Simulation summary

When Gd3MnGaS7 in P63 (at 300 K) is calculated with r²SCAN, the frequency below which heat is carried (50%) is 34 cm-1 and the frequency below which heat is carried (90%) is 75 cm-1.
We ran r²SCAN on 27R-silicon carbide (at 300 K) and found that its frequency below which heat is carried (50%) is 167 cm-1 and its frequency below which heat is carried (90%) is 361 cm-1.
When Mg2Se3O8 in C2/c (at 300 K) is calculated with r²SCAN, the frequency below which heat is carried (50%) is 47 cm-1 and the frequency below which heat is carried (90%) is 246 cm-1.
When inverse trirutile Cr2WO6 in P42/mnm (at 300 K) is calculated with r²SCAN+U, the frequency below which heat is carried (50%) is 76 cm-1 and the frequency below which heat is carried (90%) is 229 cm-1.
We ran r²SCAN on BaPt4As6 in C2/c (at 300 K) and found that its frequency below which heat is carried (50%) is 43 cm-1 and its frequency below which heat is carried (90%) is 94 cm-1.
We ran r²SCAN on MgPd2PtO6 in Cmmm (at 600 K) and found that its frequency below which heat is carried (50%) is 72 cm-1 and its frequency below which heat is carried (90%) is 264 cm-1.
When FeMo3S4 in P-1 (at 600 K) is calculated with r²SCAN, the frequency below which heat is carried (50%) is 51 cm-1 and the frequency below which heat is carried (90%) is 216 cm-1.
When SrHfTe3 in C2/m (at 300 K) is calculated with r²SCAN+rVV10, the frequency below which heat is carried (50%) is 28 cm-1 and the frequency below which heat is carried (90%) is 85 cm-1.
When Tl2CaO2 in R-3m (at 300 K) is calculated with r²SCAN+rVV10, the frequency below which heat is carried (50%) is 59 cm-1 and the frequency below which heat is carried (90%) is 235 cm-1.
We ran r²SCAN on Zr2Ru3Sb2 in R3m (at 600 K) and found that its frequency below which heat is carried (50%) is 89 cm-1 and its frequency below which heat is carried (90%) is 173 cm-1.
When double perovskite La2NiPtO6 (at 600 K) is calculated with r²SCAN+U, the frequency below which heat is carried (50%) is 52 cm-1 and the frequency below which heat is carried (90%) is 152 cm-1.
We ran r²SCAN on zinc silicate-III (at 300 K) and found that its frequency below which heat is carried (50%) is 50 cm-1 and its frequency below which heat is carried (90%) is 108 cm-1.
We ran r²SCAN on stillwellite-type PrGeBO5 in P31 (at 300 K) and found that its frequency below which heat is carried (50%) is 58 cm-1 and its frequency below which heat is carried (90%) is 295 cm-1.
When Ba2RuO2Se2 in C2/m (at 300 K) is calculated with r²SCAN, the frequency below which heat is carried (50%) is 50 cm-1 and the frequency below which heat is carried (90%) is 141 cm-1.
When Al(TeO3)F in P21/c (at 600 K) is calculated with r²SCAN, the frequency below which heat is carried (50%) is 67 cm-1 and the frequency below which heat is carried (90%) is 262 cm-1.
We ran r²SCAN on Sr2NiN2 in I4/mmm (at 300 K) and found that its frequency below which heat is carried (50%) is 85 cm-1 and its frequency below which heat is carried (90%) is 147 cm-1.
When SrZnCr2O8 in R-3 (at 300 K) is calculated with r²SCAN, the frequency below which heat is carried (50%) is 52 cm-1 and the frequency below which heat is carried (90%) is 269 cm-1.
When NaBa3NbO6 in R-3c (at 600 K) is calculated with r²SCAN, the frequency below which heat is carried (50%) is 45 cm-1 and the frequency below which heat is carried (90%) is 153 cm-1.
When LaMoO4 in C2/c (at 600 K) is calculated with r²SCAN+U, the frequency below which heat is carried (50%) is 67 cm-1 and the frequency below which heat is carried (90%) is 443 cm-1.
We ran r²SCAN on gallium nitride (at 600 K) and found that its frequency below which heat is carried (50%) is 141 cm-1 and its frequency below which heat is carried (90%) is 226 cm-1.
When La2MnZnAs2O2 in P-4m2 (at 300 K) is calculated with r²SCAN, the frequency below which heat is carried (50%) is 62 cm-1 and the frequency below which heat is carried (90%) is 307 cm-1.
When Al2BiAs in I-42d (at 600 K) is calculated with r²SCAN+rVV10, the frequency below which heat is carried (50%) is 34 cm-1 and the frequency below which heat is carried (90%) is 77 cm-1.
When InAlAs2 in R3m (at 600 K) is calculated with r²SCAN+rVV10, the frequency below which heat is carried (50%) is 51 cm-1 and the frequency below which heat is carried (90%) is 117 cm-1.
We ran r²SCAN on Ba2CaC6O6N6 in R-3 (at 300 K) and found that its frequency below which heat is carried (50%) is 46 cm-1 and its frequency below which heat is carried (90%) is 132 cm-1.
When Rb2NaFeF6 in Fm-3m (at 300 K) is calculated with r²SCAN+U, the frequency below which heat is carried (50%) is 48 cm-1 and the frequency below which heat is carried (90%) is 170 cm-1.
We ran r²SCAN+U+rVV10 on Mn2PdO6 in C2/m (at 600 K) and found that its frequency below which heat is carried (50%) is 125 cm-1 and its frequency below which heat is carried (90%) is 268 cm-1.
We ran r²SCAN on SrMg3(P2O7)2 in P21/c (at 600 K) and found that its frequency below which heat is carried (50%) is 67 cm-1 and its frequency below which heat is carried (90%) is 232 cm-1.
When Zr2FePdBi2 in I-42d (at 300 K) is calculated with r²SCAN, the frequency below which heat is carried (50%) is 47 cm-1 and the frequency below which heat is carried (90%) is 99 cm-1.
We ran r²SCAN+rVV10 on rock-salt strontium sulfide in Fm-3m (at 600 K) and found that its frequency below which heat is carried (50%) is 64 cm-1 and its frequency below which heat is carried (90%) is 141 cm-1.
We ran r²SCAN on NaSr3TaO6 in R-3c (at 300 K) and found that its frequency below which heat is carried (50%) is 58 cm-1 and its frequency below which heat is carried (90%) is 153 cm-1.
We ran r²SCAN on half-Heusler HoPdBi (at 300 K) and found that its frequency below which heat is carried (50%) is 53 cm-1 and its frequency below which heat is carried (90%) is 108 cm-1.
When CuNi2(PO4)2 in P21/c (at 300 K) is calculated with r²SCAN+U, the frequency below which heat is carried (50%) is 70 cm-1 and the frequency below which heat is carried (90%) is 162 cm-1.